Calculated properties

According to DFT-PBEsol, trigonal CSi5 (P3m1) has a unit cell volume (6 atoms) of 99.35 Å³.
At the SevenNet-l3i5 (machine-learned potential) level, rhombohedral Al7As4Sb3 (R3) shows a unit cell volume (hexagonal axes) of 1121 Å³, a number of atoms in the cell of 42 and a volume per atom of 26.70 Å³.